{"formula": "erbium iron tin germanide (ErFe6Sn4Ge2)", "sg": "No. 191", "xc": "r2SCAN meta-GGA", "remark": "4f moments left out", "total magnetic moment [μB/formula unit]": 0.00}
{"formula": "perovskite MnO3Ti", "xc": "r2SCAN+U", "total magnetic moment [μB/formula unit]": 0.00}
{"formula": "La2Ni3MnGa4 intermetallic", "sg": "No. 115", "xc": "PBEsol+SOC", "remark": "another spin order may be lower", "magnetic moment [μB per formula unit]": 2.66}
{"formula": "HfN2SZr2", "sg": "No. 194", "xc": "r2SCAN meta-GGA", "magnetic moment [μB/formula unit]": 0.00}